formula; symmetry; method; unit cell volume (5 atoms) [Å³]
Cu2AgSn2; P-3m1; PBEsol; 91.81